Computed values

| Compound | Space group | Functional | Remark | Mixing energy relative to GaAl2B2N5 and GaAl2B2P5 in the Imm2 structure [meV atom⁻¹] |
|---|---|---|---|---|
| GaAl2B2P2N3 | Cm | GGA-PBEsol | doubtful: the cell and its end members may not have kept one structure | 276.6 |